Calculated properties

Q: What does r2SCAN+rVV10 give for the orthorhombic Ag2GeS3(100)/vacancy-ordered double perovskite Cs2ZrCl6(111) interface?
A: The W_sep is 0.221 J m⁻², the shortest film–substrate distance is 3.26 Å and the interfacial dipole is 0.518 eV.

Q: What does r2SCAN+rVV10 give for the hcp Er(0001)/α-W(110) interface?
A: The W_sep is 3.73 J m⁻², the shortest film–substrate distance is 2.81 Å and the work function difference (Er minus W) is -1.65 eV.

Task: estimate the r2SCAN+rVV10 result for P213 RuSi(100) on Fm-3m RbH(100).
Answer: W_sep 1.30 J m⁻², shortest film–substrate distance 1.71 Å and interfacial dipole 4.06 eV

Task: estimate the r2SCAN+rVV10 result for I-42d ZnSnP2(101) on I-42d ZnGeP2(101).
Answer: W_sep 2.11 J m⁻² and shortest cross-interface distance d_min 2.32 Å

Task: estimate the r2SCAN+rVV10 result for the monoclinic NbSe3(10-1)/rhombohedral RbYS2(0001) interface (remark: this method failed a lab check: work of separation).
Answer: W_sep 0.308 J m⁻²

Task: estimate the r2SCAN+rVV10 result for Cmc21 Al4CO4(110) on P63/mmc BN(0001).
Answer: W_sep 0.29 J m⁻², shortest film–substrate distance 1.53 Å and interfacial dipole 0.49 eV

Task: estimate the r2SCAN+rVV10 result for a NiAl(110) coating on Ni2B(112).
Answer: W_sep 3.57 J m⁻², work of adhesion W_ad (at most 2γ_metal) 3.57 J m⁻², wetting angle 38 deg and interfacial separation 1.56 Å

Q: What does r2SCAN+rVV10 give for the cubic PbF2(111)/trigonal ZrS2(0001) interface?
A: The W_sep is 0.27 J m⁻², the shortest film–substrate distance is 3.16 Å and the interfacial dipole is 0.25 eV.

Task: estimate the r2SCAN+rVV10 result for the fcc Ni(100)/monoclinic ScTaO4(010) interface (remark: this method failed a lab check: work of separation).
Answer: W_sep 1.56 J m⁻²

Task: estimate the r2SCAN+rVV10 result for the hexagonal YSi2(11-20)/rhombohedral Pt2Te3(0001) interface.
Answer: W_sep 0.76 J m⁻², shortest film–substrate distance 3.07 Å and work function difference (YSi2 minus Pt2Te3) -0.89 eV

Task: estimate the r2SCAN+rVV10 result for the cubic Laves phase LuIr2(111)/pyrite-type PdSb2(111) interface.
Answer: W_sep 3.05 J m⁻² and shortest film–substrate distance 2.51 Å

Q: What does r2SCAN+rVV10 give for the body-centered cubic Nb(110)/hexagonal Sc5Si3(10-10) interface?
A: The W_sep is 3.85 J m⁻², the shortest film–substrate distance is 2.57 Å and the work function difference (Nb minus Sc5Si3) is 0.06 eV.

Q: What does r2SCAN+rVV10 give for F-43m GaAs(111)A on P-3m1 La2O3(0001), fit 2?
A: The W_sep is 1.24 J m⁻², the shortest film–substrate distance is 2.01 Å and the interfacial dipole is 1.40 eV.

Q: What does r2SCAN+rVV10 give for the orthorhombic Sb2S3(100)/trigonal BaMg2As2(0001) interface?
A: The W_sep is 0.478 J m⁻², the shortest film–substrate distance is 2.50 Å and the interfacial dipole is 0.620 eV.

Q: What does r2SCAN+rVV10 give for the monoclinic Ni5Ge3(100)/cubic TiN(100) interface?
A: The W_sep is 2.30 J m⁻², the shortest film–substrate distance is 1.87 Å and the work function difference (Ni5Ge3 minus TiN) is 2.03 eV.

Task: estimate the r2SCAN+rVV10 result for the cubic ZrC(100)/orthorhombic InGaN2(010) [wurtzite (10-10)] interface (remark: this method failed a lab check: work of separation).
Answer: W_sep 1.57 J m⁻²

Q: What does r2SCAN+rVV10 give for the cubic Ar(111)/hexagonal MoSe2(0001) interface?
A: The W_sep is 0.136 J m⁻², the shortest film–substrate distance is 3.76 Å and the interfacial dipole is -0.0934 eV.

Q: What does r2SCAN+rVV10 give for the t-ZrO2(101)/cubic BP(111)B interface, fit 2?
A: The W_sep is 1.41 J m⁻², the shortest film–substrate distance is 1.62 Å and the interfacial dipole is -1.96 eV.

Task: estimate the r2SCAN+rVV10 result for the pyrochlore Bi2Ir2O7(111)/trigonal MgBr2(0001) interface (remark: this method failed a lab check: work of separation).
Answer: W_sep 0.358 J m⁻²

Task: estimate the r2SCAN+rVV10 result for the tetragonal NiSi3P4(102)/cubic HfO2(110) interface.
Answer: W_sep 1.80 J m⁻², shortest film–substrate distance 1.66 Å and interfacial dipole 3.00 eV

Task: estimate the r2SCAN+rVV10 result for an Au(111) coating on Ni2B(101).
Answer: W_sep 2.96 J m⁻², work of adhesion W_ad (at most 2γ_metal) 2.45 J m⁻², wetting angle 0 deg and interfacial separation 1.96 Å

Q: What does r2SCAN+rVV10 give for I4/mmm Ca4Sb2O(001) on R-3c ZnCO3(10-14)?
A: The W_sep is 0.83 J m⁻², the shortest film–substrate distance is 2.32 Å and the interfacial dipole is -0.98 eV.

Task: estimate the r2SCAN+rVV10 result for Fm-3m PbS(100) on R3m BaTiO3(11-20).
Answer: W_sep 0.57 J m⁻², shortest film–substrate distance 2.39 Å and interfacial dipole 0.21 eV

Task: estimate the r2SCAN+rVV10 result for Fdd2 Y3Ge5(011) on Pmc21 InGaN2(100) [wurtzite (11-20)] (remark: this method failed a lab check: work of separation).
Answer: W_sep 2.20 J m⁻²

Task: estimate the r2SCAN+rVV10 result for the face-centered cubic Pt(111)/trigonal Ge2Sb2Te5(0001) interface (remark: this method failed a lab check: work of separation).
Answer: W_sep 1.62 J m⁻²

Q: What does r2SCAN+rVV10 give for the tetragonal Hf3Si2(100)/face-centered cubic Au(111) interface?
A: The W_sep is 3.42 J m⁻², the shortest film–substrate distance is 2.42 Å and the work function difference (Hf3Si2 minus Au) is -1.77 eV.

Q: What does r2SCAN+rVV10 give for an Au(111) coating on TaC(110)?
A: The W_sep is 3.16 J m⁻², the work of adhesion W_ad (at most 2γ_metal) is 2.45 J m⁻², the wetting angle is 0 deg and the interfacial separation is 2.19 Å.

Q: What does r2SCAN+rVV10 give for the trigonal BaZnO2(0001)/hexagonal MoTe2(0001) interface?
A: The W_sep is 0.457 J m⁻², the shortest film–substrate distance is 2.81 Å and the interfacial dipole is 0.112 eV.

Task: estimate the r2SCAN+rVV10 result for the B3 BeTe(110)/tetragonal CuGaSe2(110) interface, fit 3.
Answer: W_sep 0.10 J m⁻², shortest cross-interface distance d_min 2.23 Å and interfacial dipole -0.20 eV

Q: What does r2SCAN+rVV10 give for the trigonal Pd3P2S8(0001)/hexagonal InN(10-10) interface?
A: The W_sep is 0.27 J m⁻², the shortest film–substrate distance is 2.65 Å and the interfacial dipole is -0.30 eV.

Q: What does r2SCAN+rVV10 give for F-43m InP(110) on I-43m Li3NbO4(110)?
A: The W_sep is 0.556 J m⁻², the shortest film–substrate distance is 2.23 Å and the interfacial dipole is 1.01 eV.

Task: estimate the r2SCAN+rVV10 result for the tetragonal Nb4O5(100)/cubic ZnS(110) interface (remark: this method failed a lab check: work of separation).
Answer: W_sep 1.62 J m⁻²